{"formula": "P-6c2 BaTiSi3O9(0001) on P63/mmc MoTe2(0001)", "xc": "r2SCAN+rVV10", "shortest distance across [Å]": 3.07, "interface dipole [eV]": -0.137}
{"formula": "P-43m Cu3NbS4(110) on F-43m ZnS(110)", "xc": "r2SCAN+rVV10", "shortest distance across [Å]": 2.19}
{"formula": "TaO2 (100) on top of GeSb2Te4 (0001)", "xc": "r2SCAN+rVV10", "shortest distance across [Å]": 2.73}
{"formula": "Fm-3m Pt(110) on C2/m Ga2O3(100)", "xc": "r2SCAN+rVV10", "shortest distance across [Å]": 2.27, "interface dipole [eV]": 0.738}
{"formula": "Fm-3m Ca(111) on R-3m KLaTe2(0001), fit 2", "xc": "r2SCAN+rVV10", "shortest distance across [Å]": 3.92, "interface dipole [eV]": 0.790}
{"formula": "I4/mmm SrGa4(112) on I4/mmm Sr2ZnN2(001)", "xc": "r2SCAN+rVV10", "shortest distance across [Å]": 1.98, "interface dipole [eV]": 2.61}
{"formula": "Ta2C (0001) on top of 6H SiC (0001)B", "xc": "r2SCAN+rVV10", "shortest distance across [Å]": 2.35, "interface dipole [eV]": -0.08}
{"formula": "ZrSi2 (021) on top of Pb2O3 (10-1)", "xc": "r2SCAN+rVV10", "shortest distance across [Å]": 1.60, "interface dipole [eV]": 0.25}
{"formula": "Fm-3m HfN(100) on P213 RuSi(100)", "xc": "r2SCAN+rVV10", "shortest distance across [Å]": 2.11, "interface dipole [eV]": -2.48}
{"formula": "BaNb7O9 (001) on top of orthorhombic BaTiO3 (100)", "xc": "r2SCAN+rVV10", "shortest distance across [Å]": 1.97, "interface dipole [eV]": -2.84}
{"formula": "Nb3Ge (110) on top of AlSb (110)", "xc": "r2SCAN+rVV10", "shortest distance across [Å]": 2.63, "interface dipole [eV]": -0.710}
{"formula": "Fm-3m TiN(100) on P4/nmm NdSF(001)", "xc": "r2SCAN+rVV10", "shortest distance across [Å]": 2.94, "interface dipole [eV]": -1.66}
{"formula": "GaAs (110) on top of V2MoO8 (010)", "xc": "r2SCAN+rVV10", "shortest distance across [Å]": 1.82}
{"formula": "TiSi2 (111) (Fddd) on top of LaRhO3 (001)", "xc": "r2SCAN+rVV10", "shortest distance across [Å]": 1.67, "interface dipole [eV]": 0.758}
{"formula": "Pt (110) on top of ZnCN2 (110)", "xc": "r2SCAN+rVV10", "shortest distance across [Å]": 2.09, "interface dipole [eV]": 0.15}
{"formula": "Ni3Sn4 (20-1) on top of LuTaO4 (010)", "xc": "r2SCAN+rVV10", "shortest distance across [Å]": 1.95, "interface dipole [eV]": 0.47}
{"formula": "Au (100) on top of CuNbO3 (111), coincidence cell 3", "xc": "r2SCAN+rVV10", "shortest distance across [Å]": 2.23, "interface dipole [eV]": -0.277}
{"formula": "V6Si5 (011) on top of MgF2 (110)", "xc": "r2SCAN+rVV10", "shortest distance across [Å]": 2.07, "interface dipole [eV]": 0.169}
{"formula": "Au (100) on top of CuScO2 (10-10)", "xc": "r2SCAN+rVV10", "shortest distance across [Å]": 2.32, "interface dipole [eV]": 0.720}
{"formula": "I41md TaP(001) on P21/c Ba3As14(010)", "xc": "r2SCAN+rVV10", "shortest distance across [Å]": 2.56}
{"formula": "Pm-3m PrB6(111) on P63mc InN(10-10)", "xc": "r2SCAN+rVV10", "shortest distance across [Å]": 1.46, "interface dipole [eV]": -0.42}
{"formula": "tetragonal MoO2 (100) on top of Li2Te (110)", "xc": "r2SCAN+rVV10", "shortest distance across [Å]": 1.82, "interface dipole [eV]": 1.98}
{"formula": "Pb (100) on top of SnO (001)", "xc": "r2SCAN+rVV10", "shortest distance across [Å]": 3.20, "interface dipole [eV]": -0.170}
{"formula": "Im-3m W(100) on Cmcm TiSi2(010)", "xc": "r2SCAN+rVV10", "shortest distance across [Å]": 2.45}
{"formula": "Cu2GeTe3 (010) on top of ZnP2 (001)", "xc": "r2SCAN+rVV10", "shortest distance across [Å]": 2.24, "interface dipole [eV]": 0.03}
{"formula": "HfN (100) on top of CaZrO3 (001)", "xc": "r2SCAN+rVV10", "shortest distance across [Å]": 2.02, "interface dipole [eV]": -0.53}
{"formula": "Au (111) on top of Mg3P2O8 (011)", "xc": "r2SCAN+rVV10", "shortest distance across [Å]": 2.29, "interface dipole [eV]": -0.257}
{"formula": "Ni2Si (001) on top of BaSnF6 (01-12)", "xc": "r2SCAN+rVV10", "shortest distance across [Å]": 2.10, "interface dipole [eV]": 0.39}
{"formula": "Pm-3m NbIr3(110) on F-43m ZnTe(110), fit 2", "xc": "r2SCAN+rVV10", "shortest distance across [Å]": 2.51, "interface dipole [eV]": 0.564}
{"formula": "AuSn (10-11) on top of RuSi (100)", "xc": "r2SCAN+rVV10", "shortest distance across [Å]": 2.54}
{"formula": "Hf (0001) on top of WO3 (001)", "xc": "r2SCAN+rVV10", "shortest distance across [Å]": 1.99, "interface dipole [eV]": -1.27}
{"formula": "Ag (110) on top of Ca3SnO (110)", "xc": "r2SCAN+rVV10", "shortest distance across [Å]": 2.70, "interface dipole [eV]": 1.92}